DFT results

When amorphous Nb70Ge30 is calculated with r2SCAN (remark: a learned potential made the glass), the harmonic heat capacity at 500 K is 0.281 J/(g K) and the harmonic heat capacity at 600 K is 0.283 J/(g K).
We ran r2SCAN+rVV10 on amorphous Ge50S27Te23 (remark: a learned potential made the glass) and found that its harmonic heat capacity at 500 K is 0.328 J/(g K) and its harmonic heat capacity at 600 K is 0.330 J/(g K).
When amorphous Si95Zr5 oxynitride with 40% N is calculated with r2SCAN+rVV10 (remark: a learned potential made the glass; the cells have voids), the harmonic heat capacity at 100 K is 0.210 J/(g K), the harmonic heat capacity at 150 K is 0.355 J/(g K), the harmonic heat capacity at 200 K is 0.482 J/(g K), the harmonic heat capacity at 250 K is 0.591 J/(g K), the harmonic heat capacity at 300 K is 0.683 J/(g K) and the harmonic heat capacity at 400 K is 0.823 J/(g K).
We ran r2SCAN+rVV10 on amorphous Si$_{68}$C$_{22}$O$_{10}$ (at.%, 2.239 g/cm3) (remark: a learned potential made the glass) and found that its harmonic heat capacity at 100 K is 0.259 J/(g K), its harmonic heat capacity at 150 K is 0.435 J/(g K), its harmonic heat capacity at 200 K is 0.574 J/(g K), its harmonic heat capacity at 250 K is 0.679 J/(g K), its harmonic heat capacity at 300 K is 0.758 J/(g K) and its harmonic heat capacity at 400 K is 0.863 J/(g K).
We ran r2SCAN+rVV10 on amorphous SiO$_{0.76}$N$_{0.83}$ (remark: a learned potential made the glass) and found that its harmonic heat capacity at 500 K is 0.961 J/(g K) and its harmonic heat capacity at 600 K is 1.03 J/(g K).
We ran r2SCAN+rVV10 on amorphous (SiO$_{2}$)$_{0.459}$(TiO$_{2}$)$_{0.365}$(Nb$_{2}$O$_{5}$)$_{0.176}$ (remark: a learned potential made the glass) and found that its harmonic heat capacity at 100 K is 0.233 J/(g K), its harmonic heat capacity at 150 K is 0.359 J/(g K), its harmonic heat capacity at 200 K is 0.459 J/(g K), its harmonic heat capacity at 250 K is 0.539 J/(g K), its harmonic heat capacity at 300 K is 0.602 J/(g K) and its harmonic heat capacity at 400 K is 0.691 J/(g K).
We ran r2SCAN+rVV10 on amorphous (Ta$_{2}$O$_{5}$)$_{0.471}$(HfO$_{2}$)$_{0.529}$ (remark: a learned potential made the glass) and found that its harmonic heat capacity at 500 K is 0.336 J/(g K) and its harmonic heat capacity at 600 K is 0.348 J/(g K).
When amorphous SiO$_{2}$–Al$_{2}$O$_{3}$ (97.4 mol% SiO$_{2}$, 2.6 mol% Al$_{2}$O$_{3}$) is calculated with r2SCAN+rVV10 (remark: a learned potential made the glass; the cells have voids), the harmonic heat capacity at 100 K is 0.255 J/(g K), the harmonic heat capacity at 150 K is 0.407 J/(g K), the harmonic heat capacity at 200 K is 0.535 J/(g K), the harmonic heat capacity at 250 K is 0.643 J/(g K), the harmonic heat capacity at 300 K is 0.735 J/(g K) and the harmonic heat capacity at 400 K is 0.875 J/(g K).
We ran r2SCAN+rVV10 on amorphous In56Sn24Zn20 oxide (remark: a learned potential made the glass) and found that its harmonic heat capacity at 500 K is 0.439 J/(g K) and its harmonic heat capacity at 600 K is 0.451 J/(g K).
We ran r2SCAN+rVV10 on amorphous (In$_{2}$O$_{3}$)$_{0.333}$(GeO$_{2}$)$_{0.4}$(SiO$_{2}$)$_{0.267}$ (remark: a learned potential made the glass) and found that its harmonic heat capacity at 100 K is 0.188 J/(g K), its harmonic heat capacity at 150 K is 0.275 J/(g K), its harmonic heat capacity at 200 K is 0.343 J/(g K), its harmonic heat capacity at 250 K is 0.395 J/(g K), its harmonic heat capacity at 300 K is 0.436 J/(g K) and its harmonic heat capacity at 400 K is 0.492 J/(g K).
We ran r2SCAN+rVV10 on amorphous Nb34Zr30Y20Sc16 oxide (remark: a learned potential made the glass) and found that its harmonic heat capacity at 500 K is 0.575 J/(g K) and its harmonic heat capacity at 600 K is 0.594 J/(g K).
When amorphous (TiO$_{2}$)$_{0.54}$(Ta$_{2}$O$_{5}$)$_{0.241}$(Nb$_{2}$O$_{5}$)$_{0.219}$ is calculated with r2SCAN+rVV10 (remark: a learned potential made the glass), the harmonic heat capacity at 500 K is 0.510 J/(g K) and the harmonic heat capacity at 600 K is 0.529 J/(g K).
When amorphous Hf60Y34Si6 oxide is calculated with r2SCAN+rVV10 (remark: a learned potential made the glass), the harmonic heat capacity at 100 K is 0.135 J/(g K), the harmonic heat capacity at 150 K is 0.202 J/(g K), the harmonic heat capacity at 200 K is 0.253 J/(g K), the harmonic heat capacity at 250 K is 0.292 J/(g K), the harmonic heat capacity at 300 K is 0.319 J/(g K) and the harmonic heat capacity at 400 K is 0.355 J/(g K).
We ran r2SCAN+rVV10 on amorphous Ge$_{25}$As$_{17}$Te$_{14}$Se$_{44}$ (at.%) (remark: a learned potential made the glass) and found that its harmonic heat capacity at 100 K is 0.207 J/(g K), its harmonic heat capacity at 150 K is 0.247 J/(g K), its harmonic heat capacity at 200 K is 0.267 J/(g K), its harmonic heat capacity at 250 K is 0.277 J/(g K), its harmonic heat capacity at 300 K is 0.283 J/(g K) and its harmonic heat capacity at 400 K is 0.290 J/(g K).
We ran r2SCAN on amorphous Fe59Co18Nb16P7 (remark: a learned potential made the glass) and found that its harmonic heat capacity at 100 K is 0.228 J/(g K), its harmonic heat capacity at 150 K is 0.305 J/(g K), its harmonic heat capacity at 200 K is 0.344 J/(g K), its harmonic heat capacity at 250 K is 0.366 J/(g K), its harmonic heat capacity at 300 K is 0.378 J/(g K) and its harmonic heat capacity at 400 K is 0.392 J/(g K).
We ran r2SCAN+rVV10 on amorphous Al45B39Si16 oxynitride with 46% N (remark: a learned potential made the glass) and found that its harmonic heat capacity at 500 K is 1.08 J/(g K) and its harmonic heat capacity at 600 K is 1.16 J/(g K).
We ran r2SCAN+rVV10 on amorphous SnO$_{2}$-In$_{2}$O$_{3}$ (molar ratio 88.9:11.1) (remark: a learned potential made the glass) and found that its harmonic heat capacity at 500 K is 0.436 J/(g K) and its harmonic heat capacity at 600 K is 0.450 J/(g K).
When amorphous (SiO$_{2}$)$_{0.624}$(B$_{2}$O$_{3}$)$_{0.156}$(ZnO)$_{0.162}$(CaO)$_{0.058}$ is calculated with r2SCAN+rVV10 (remark: a learned potential made the glass), the harmonic heat capacity at 100 K is 0.286 J/(g K), the harmonic heat capacity at 150 K is 0.421 J/(g K), the harmonic heat capacity at 200 K is 0.536 J/(g K), the harmonic heat capacity at 250 K is 0.632 J/(g K), the harmonic heat capacity at 300 K is 0.713 J/(g K) and the harmonic heat capacity at 400 K is 0.839 J/(g K).
We ran r2SCAN+rVV10 on amorphous Ge$_{15}$Se$_{85}$ (at.%) (remark: a learned potential made the glass) and found that its harmonic heat capacity at 100 K is 0.223 J/(g K), its harmonic heat capacity at 150 K is 0.264 J/(g K), its harmonic heat capacity at 200 K is 0.285 J/(g K), its harmonic heat capacity at 250 K is 0.296 J/(g K), its harmonic heat capacity at 300 K is 0.303 J/(g K) and its harmonic heat capacity at 400 K is 0.310 J/(g K).
When amorphous C$_{45}$N$_{23}$Si$_{17}$H$_{15}$ (3.127 g/cm3) is calculated with r2SCAN+rVV10 (remark: a learned potential made the glass; the glass is under strong stress; the alloy has partly unmixed), the harmonic heat capacity at 100 K is 0.117 J/(g K), the harmonic heat capacity at 150 K is 0.255 J/(g K), the harmonic heat capacity at 200 K is 0.402 J/(g K), the harmonic heat capacity at 250 K is 0.550 J/(g K), the harmonic heat capacity at 300 K is 0.691 J/(g K) and the harmonic heat capacity at 400 K is 0.934 J/(g K).
When amorphous Zr$_{68}$Cu$_{14}$P$_{18}$ (at.%) is calculated with r2SCAN (remark: a learned potential made the glass), the harmonic heat capacity at 100 K is 0.208 J/(g K), the harmonic heat capacity at 150 K is 0.259 J/(g K), the harmonic heat capacity at 200 K is 0.284 J/(g K), the harmonic heat capacity at 250 K is 0.298 J/(g K), the harmonic heat capacity at 300 K is 0.306 J/(g K) and the harmonic heat capacity at 400 K is 0.314 J/(g K).
When amorphous Si34Se37Te29 is calculated with r2SCAN+rVV10 (remark: a learned potential made the glass), the harmonic heat capacity at 100 K is 0.196 J/(g K), the harmonic heat capacity at 150 K is 0.240 J/(g K), the harmonic heat capacity at 200 K is 0.268 J/(g K), the harmonic heat capacity at 250 K is 0.285 J/(g K), the harmonic heat capacity at 300 K is 0.297 J/(g K) and the harmonic heat capacity at 400 K is 0.310 J/(g K).
We ran r2SCAN on amorphous Zr$_{62}$Ni$_{21}$Cu$_{17}$ (at.%) (remark: a learned potential made the glass) and found that its harmonic heat capacity at 100 K is 0.222 J/(g K), its harmonic heat capacity at 150 K is 0.265 J/(g K), its harmonic heat capacity at 200 K is 0.284 J/(g K), its harmonic heat capacity at 250 K is 0.294 J/(g K), its harmonic heat capacity at 300 K is 0.299 J/(g K) and its harmonic heat capacity at 400 K is 0.305 J/(g K).
When amorphous TiO$_{2}$–Nb$_{2}$O$_{5}$–PbO (85.1 mol% TiO$_{2}$, 6.4 mol% Nb$_{2}$O$_{5}$, 8.5 mol% PbO) is calculated with r2SCAN+rVV10 (remark: a learned potential made the glass), the harmonic heat capacity at 500 K is 0.672 J/(g K) and the harmonic heat capacity at 600 K is 0.697 J/(g K).
We ran r2SCAN+rVV10 on amorphous Al55Hf45 oxynitride with 46% N (remark: a learned potential made the glass) and found that its harmonic heat capacity at 500 K is 0.442 J/(g K) and its harmonic heat capacity at 600 K is 0.462 J/(g K).
When amorphous (Al$_{2}$O$_{3}$)$_{0.19}$(GeO$_{2}$)$_{0.083}$(TeO$_{2}$)$_{0.726}$ is calculated with r2SCAN+rVV10 (remark: a learned potential made the glass), the harmonic heat capacity at 500 K is 0.514 J/(g K) and the harmonic heat capacity at 600 K is 0.534 J/(g K).
We ran r2SCAN+rVV10 on amorphous Si$_{0.87}$Mg$_{0.13}$O$_{0.48}$N$_{0.93}$ (remark: a learned potential made the glass) and found that its harmonic heat capacity at 100 K is 0.198 J/(g K), its harmonic heat capacity at 150 K is 0.355 J/(g K), its harmonic heat capacity at 200 K is 0.497 J/(g K), its harmonic heat capacity at 250 K is 0.618 J/(g K), its harmonic heat capacity at 300 K is 0.720 J/(g K) and its harmonic heat capacity at 400 K is 0.872 J/(g K).
We ran r2SCAN+rVV10 on amorphous (SiO$_{2}$)$_{0.667}$(K$_{2}$O)$_{0.2}$(P$_{2}$O$_{5}$)$_{0.08}$(Na$_{2}$O)$_{0.053}$ (remark: a learned potential made the glass) and found that its harmonic heat capacity at 500 K is 0.923 J/(g K) and its harmonic heat capacity at 600 K is 0.972 J/(g K).
We ran r2SCAN+rVV10 on amorphous (Ta$_{2}$O$_{5}$)$_{0.508}$(ZrO$_{2}$)$_{0.413}$(Al$_{2}$O$_{3}$)$_{0.079}$ (remark: a learned potential made the glass) and found that its harmonic heat capacity at 500 K is 0.401 J/(g K) and its harmonic heat capacity at 600 K is 0.416 J/(g K).
We ran r2SCAN+rVV10 on amorphous ZrO$_{2}$–TiO$_{2}$–HfO$_{2}$ (67 mol% ZrO$_{2}$, 21 mol% TiO$_{2}$, 12 mol% HfO$_{2}$) (remark: a learned potential made the glass) and found that its harmonic heat capacity at 100 K is 0.171 J/(g K), its harmonic heat capacity at 150 K is 0.271 J/(g K), its harmonic heat capacity at 200 K is 0.350 J/(g K), its harmonic heat capacity at 250 K is 0.408 J/(g K), its harmonic heat capacity at 300 K is 0.451 J/(g K) and its harmonic heat capacity at 400 K is 0.504 J/(g K).
We ran r2SCAN+rVV10 on amorphous (B$_{2}$O$_{3}$)$_{0.444}$(SiO$_{2}$)$_{0.387}$(Y$_{2}$O$_{3}$)$_{0.169}$ (remark: a learned potential made the glass) and found that its harmonic heat capacity at 500 K is 0.871 J/(g K) and its harmonic heat capacity at 600 K is 0.932 J/(g K).
We ran r2SCAN+rVV10 on amorphous Si$_{0.84}$Ba$_{0.06}$B$_{0.05}$Y$_{0.05}$O$_{1.33}$N$_{0.37}$ (remark: a learned potential made the glass) and found that its harmonic heat capacity at 100 K is 0.228 J/(g K), its harmonic heat capacity at 150 K is 0.356 J/(g K), its harmonic heat capacity at 200 K is 0.466 J/(g K), its harmonic heat capacity at 250 K is 0.559 J/(g K), its harmonic heat capacity at 300 K is 0.637 J/(g K) and its harmonic heat capacity at 400 K is 0.757 J/(g K).